Simulation summary

R-3m RbHoS<sub>2</sub>(0001)/Cmcm Ta<sub>3</sub>N<sub>5</sub>(001) heterojunction; r2SCAN+rVV10 with HSE06 band edges (remark: 4f levels left out); valence offset (film less substrate) 1.88 eV; conduction offset (film less substrate) 2.80 eV
I4<sub>1</sub>/a SrZnF<sub>4</sub>(001)/Fm-3m MgS(100) heterojunction; r2SCAN+rVV10 with HSE06 band edges; valence offset (film less substrate) -2.90 eV; conduction offset (film less substrate) 0.92 eV
I-42d AgInTe<sub>2</sub>(110)/P-4m2 CdZnTe<sub>2</sub>(112) [zincblende (110)] heterojunction, lattice match 2; DFT-HSE06 (remark: not checked against measurements); valence offset (film less substrate) 0.21 eV; conduction offset (film less substrate) -0.52 eV
P-4m2 AlGaAs<sub>2</sub>(001) [zincblende (100)]/I-42d ZnSiAs<sub>2</sub>(100) heterojunction, lattice match 4; DFT-HSE06 (remark: not checked against measurements); valence offset (film less substrate) -0.10 eV; conduction offset (film less substrate) -0.03 eV
P-3m1 Cs<sub>2</sub>PtC<sub>2</sub>(10-10)/I-42d CuGaSe<sub>2</sub>(103) heterojunction; r2SCAN+rVV10 with HSE06 band edges; valence offset (film less substrate) 0.86 eV; conduction offset (film less substrate) 1.01 eV
R-3m NaInSe2(10-14) on F-43m ZnTe(110); r2SCAN+rVV10 with HSE06 band edges; valence offset (film less substrate) -1.17 eV; conduction offset (film less substrate) -1.42 eV
F-43m AlAs(111)A on F-43m GaAs(111)B, fit 3; DFT-HSE06 (remark: not checked against measurements); valence offset (film less substrate) -0.57 eV; conduction offset (film less substrate) 0.07 eV; vs expt.: the interface of AlAs with GaAs: valence band offset = 0.55 eV (GaAs's edge is the higher); the interface of GaAs with AlAs: conduction band offset = 0.29 eV (AlAs's edge is the higher, 300 K)
F-43m BN(100) on R-3 BaSnF6(10-10); r2SCAN+rVV10 with HSE06 band edges; valence offset (film less substrate) 4.68 eV; conduction offset (film less substrate) 2.72 eV
P-3m1 Nd<sub>2</sub>O<sub>3</sub>(0001)/Cmc2<sub>1</sub> Ag<sub>2</sub>GeS<sub>3</sub>(010) heterojunction; r2SCAN+rVV10 with HSE06 band edges (remark: 4f levels left out); valence offset (film less substrate) -1.60 eV; conduction offset (film less substrate) 2.05 eV
I4<sub>1</sub>/amd ScVO<sub>4</sub>(101)/P6<sub>3</sub>/mmc GaSe(0001) heterojunction; r2SCAN+rVV10 with HSE06 band edges; valence offset (film less substrate) -2.11 eV; conduction offset (film less substrate) 0.236 eV
Pca2<sub>1</sub> ZrO<sub>2</sub>(100)/R-3m BaGeF<sub>6</sub>(10-10) heterojunction; r2SCAN+rVV10 with HSE06 band edges; valence offset (film less substrate) 3.40 eV; conduction offset (film less substrate) 0.34 eV
R-3m B<sub>6</sub>P(10-11)/Fd-3m C(110) heterojunction; r2SCAN+rVV10 with HSE06 band edges; valence offset (film less substrate) -0.643 eV; conduction offset (film less substrate) -2.75 eV
P-3m1 Ge<sub>2</sub>Sb<sub>2</sub>Te<sub>5</sub>(0001)/Pca2<sub>1</sub> ZrO<sub>2</sub>(100) heterojunction; r2SCAN+rVV10 with HSE06 band edges; valence offset (film less substrate) 3.49 eV; conduction offset (film less substrate) -1.68 eV
P4mm PbTiO<sub>3</sub>(100)/P4/nmm ThOSe(001) heterojunction; r2SCAN+rVV10 with HSE06 band edges; valence offset (film less substrate) 0.88 eV; conduction offset (film less substrate) 2.43 eV
R3m MoS<sub>2</sub>(0001)/Fm-3m Na<sub>2</sub>O(110) heterojunction; r2SCAN+rVV10 with HSE06 band edges; valence offset (film less substrate) 0.26 eV; conduction offset (film less substrate) -1.92 eV
Cmcm Al<sub>2</sub>TiO<sub>5</sub>(010)/Amm2 BaTiO<sub>3</sub>(010) heterojunction; r2SCAN+rVV10 with HSE06 band edges; valence offset (film less substrate) -0.40 eV; conduction offset (film less substrate) 0.81 eV
P42/nmc ZrO2(100) on P21/m ZrS3(001), fit 2; r2SCAN+rVV10 with HSE06 band edges; valence offset (film less substrate) -0.0163 eV; conduction offset (film less substrate) 3.71 eV
P4<sub>1</sub>2<sub>1</sub>2 SiO<sub>2</sub>(101)/I4/mcm TlInTe<sub>2</sub>(100) heterojunction; r2SCAN+rVV10 with HSE06 band edges; valence offset (film less substrate) -3.96 eV; conduction offset (film less substrate) 2.68 eV
F-43m CdSe(100) on P-4m2 CdZnTe2(001) [zincblende (100)], fit 4; DFT-HSE06 (remark: not checked against measurements); valence offset (film less substrate) -0.81 eV; conduction offset (film less substrate) -0.96 eV
I4/mmm K<sub>2</sub>MgH<sub>4</sub>(001)/P-4m2 InGaAs<sub>2</sub>(100) [zincblende (110)] heterojunction; r2SCAN+rVV10 with HSE06 band edges; valence offset (film less substrate) -2.15 eV; conduction offset (film less substrate) 1.90 eV
Cmce BaB2Se6(001) on F-43m SiGe(110); r2SCAN+rVV10 with HSE06 band edges; valence offset (film less substrate) -1.47 eV; conduction offset (film less substrate) 0.11 eV
I-42m Cu<sub>2</sub>ZnSiTe<sub>4</sub>(001)/Cmc2<sub>1</sub> Al<sub>4</sub>CO<sub>4</sub>(010) heterojunction; r2SCAN+rVV10 with HSE06 band edges; valence offset (film less substrate) 4.22 eV; conduction offset (film less substrate) -0.112 eV
F-43m CdS(110)/P-4m2 InGaP<sub>2</sub>(100) [zincblende (110)] heterojunction; DFT-HSE06 (remark: not checked against measurements); valence offset (film less substrate) -1.04 eV; conduction offset (film less substrate) -0.73 eV
Pbam PbZrO<sub>3</sub>(001)/F-43m ZnSe(110) heterojunction; r2SCAN+rVV10 with HSE06 band edges; valence offset (film less substrate) -1.32 eV; conduction offset (film less substrate) -0.128 eV